Computed values

F₆SrTe [C2/m] was studied in PET-MAD-S 1.6 (machine-learned potential), where its cell volume V (Z = 2) equals 333.6 Å³ and its volume per atom equals 20.85 Å³.